| Formula | Space group | Method | Result |
|---|---|---|---|
| VGaIn2O6 | R3 | r2SCAN+U | mean phonon frequency (In) 171 cm-1; mean phonon frequency (Ga) 223 cm-1; mean phonon frequency (V) 293 cm-1; mean phonon frequency (O) 436 cm-1 |
| Sc2LiI6 | P-1 | r2SCAN+rVV10 | energy above hull 17 meV/atom; cohesive energy 3.47 eV/atom; density 4.60 g/cm³; formation energy with spin-orbit coupling -1.363 eV/atom |